Computed values

r2SCAN+rVV10 predicts that Rb2ReI2Br4 [I4/m, #87] has an energy above the hull (EAH) of 9 meV per atom, an atomization energy per atom of 3.14 eV/atom, a ρ of 4.98 g/cm^3 and a spin-orbit-corrected formation energy per atom of -1.068 eV/atom.

r2SCAN+U predicts that Ga2AlVO6 [C2/c, #15] has a C44 of 106 GPa, a C55 of 83.7 GPa, a C66 of 56.5 GPa, a C15 of 8.2 GPa, a C25 of 32.7 GPa and a C35 of -10.1 GPa.

PBEsol+DMFT at 600 K with a fixed double counting predicts that MnHfN [P21/m] (double counting: fixed, bands: pbesol, kelvin: 600) has a minimum of the magnetic-ion character at the VBM and at the CBM (DMFT, 0 if gapless or if the gap is set by a wide band) of 0.00 %.

r2SCAN + spin-orbit coupling gives holes in the valence band of lanthanum(III) oxide [R-3c, #167] a Seebeck coefficient (1e+18 cm⁻³ doping, 300 K) of 739 μV/K, a Seebeck coefficient (1e+19 cm⁻³ doping, 300 K) of 541 μV/K, a Seebeck coefficient (1e+20 cm⁻³ doping, 300 K) of 345 μV/K and a Seebeck coefficient (1e+21 cm⁻³ doping, 300 K) of 163 μV/K.

r2SCAN+U gives La3CuO6 [P2/m] a bulk modulus of 128 GPa.

MS0 predicts that ordered Sn0.25Si0.75 [P-4m2, #115] (at a pressure of 2 GPa) has a theoretical band gap of 0.66 eV.

DFT-r2SCAN predicts that the (21-34) surface of Mg3WO6 [R-3] (ending in MgO over MgO2 and MgW2O5, from the bulk band edges) has a surface ionisation energy of 7.05 eV.

DFT-r2SCAN predicts that the (10-11) surface of Cs3(B12H12)Br [R-3m] (ending in half a plane of Cs2Br over H, from the bulk band edges) has an E_vac − E_CBM of 0.24 eV.

DFT-r2SCAN gives MnFeCoSb [F-43m, #216] a magnetization of 1.12 T and a P(EF) of 73 %.

r2SCAN+rVV10 predicts that NiSi3P4(101) (I-42m) on top of MnTe(10-12) (P6_3/mmc) has a work of separation of 1.06 J m⁻², a d_min (film–substrate) of 2.38 angstrom and an interfacial dipole of 0.55 eV.

r2SCAN+rVV10 predicts that K2PrSmS4 [P2/m] has an electron DOS effective mass of 1.0 m0, an electron effective density of states (Nc) at 300 K of 2.5e+19 per cm³, an energy separation to the next conduction band of 0.03 eV, a hole effective mass mp* of 0.92 m0, a mdh* of 1.7 m0 and an effective density of states in the valence band at 300 K of 5.5e+19 per cm³.

DFT-r2SCAN predicts that Cu3OF5 [P1, #1] has an intraband plasma frequency of 0.31 eV, a r.m.s. Fermi speed of 0.82 ×10⁵ m/s, a ρλ of 466 ×10⁻¹⁶ Ω m², a smallest principal plasma frequency of 0.17 eV, a largest intraband plasma frequency of 0.48 eV and a resistivity scaling figure of merit ρλ for the best axis of 214 ×10⁻¹⁶ Ω m².